Simulation summary

B2NaO6Ta (space group R-3, no. 148) was studied in r2SCAN meta-GGA, where its volume equals 10.9 Å³/atom.